Calculated properties

NaNbOCl4 (P1) was studied in rev-vdW-DF2, where its calculated band gap Eg of an isolated single layer equals 2.53 eV.